DFT results

## potassium antimony hexafluoride [R3̄]
LDA results
net magnetic moment per f.u.: 0.00 μB

## Cu2 In1 S3 [Cc]
r2SCAN results
net magnetic moment per f.u.: 0.00 μB

## C1 O3 V1 [R3̄c]
r2SCAN+U results
net magnetic moment per f.u.: 3.0 μB

## Cs1 O6 Sc1 Sn2 [P2/m]
r2SCAN+rVV10 results
net magnetic moment per f.u.: 0.00 μB

## Au1 Hf1 Na1 Te3 [P2₁/m]
r2SCAN results
net magnetic moment per f.u.: 0.00 μB

## Mn1 Pd3 [P6₃/mmc]
r2SCAN results
net magnetic moment per f.u.: 5.05 μB

## Co6 Pd1 Ru1 [Pmm2]
PBEsol results
remark: another spin order may be lower
net magnetic moment per f.u.: 9.91 μB

## Al4 Cr1 Ga2 Ti1 [P4/mmm]
PBEsol results
remark: another spin order may be lower
net magnetic moment per f.u.: 1.42 μB

## As1 Pd1 Sr1 [P6₃/mmc]
r2SCAN+rVV10 results
net magnetic moment per f.u.: 0.00 μB

## TiMn2Te6 [C2/m]
LDA results
net magnetic moment per f.u.: 4.94 μB

## Ag1 Al3 Sb2 Te2 [P4̄m2]
r2SCAN+rVV10 results
net magnetic moment per f.u.: 0.00 μB

## Pt2 Sn1 Y1 [P6₃/mmc]
r2SCAN results
net magnetic moment per f.u.: 0.00 μB

## Li2 Ni1 O3 [Immm]
r2SCAN results
remark: the magnetic order is undecided
net magnetic moment per f.u.: 0.00 μB

## Cd1 Mn2 Ni1 O6 [R3]
r2SCANh results
net magnetic moment per f.u.: 0.00 μB

## GaAlVF6 [P312]
r2SCAN+U results
net magnetic moment per f.u.: 3.00 μB

## Co1 Mn1 Zn2 [Immm]
r2SCAN results
net magnetic moment per f.u.: 5.07 μB

## K8 La1 Mn1 [C2/m]
r2SCAN results
net magnetic moment per f.u.: 0.00 μB

## Ge1 N3 Ta1 [Pmn2₁]
r2SCAN results
net magnetic moment per f.u.: 0.00 μB

## Cu2 Nb1 O8 Sr2 Y1 [P4/mmm]
r2SCAN results
net magnetic moment per f.u.: 0.00 μB

## Ge2 S6 Te1 [P1]
r2SCAN+rVV10 results
net magnetic moment per f.u.: 0.00 μB

## Cd2 O1 Te1 [I4̄2d]
r2SCAN results
net magnetic moment per f.u.: 0.00 μB

## Ge1 W6 [P4/nmm]
r2SCAN results
net magnetic moment per f.u.: 0.00 μB

## LiHgAl3Si3O12 [P-3]
r2SCAN results
net magnetic moment per f.u.: 0.00 μB

## Bi1 Rb1 S2 [R3̄m]
r2SCAN+rVV10 results
net magnetic moment per f.u.: 0.00 μB